{"formula": "CaMgBiCl", "sg": "R-3m", "xc": "r2SCAN+D4", "cell volume (hexagonal axes) [Å³]": 673.3, "number of formula units Z": 6, "volume per atom [Å³]": 28.05}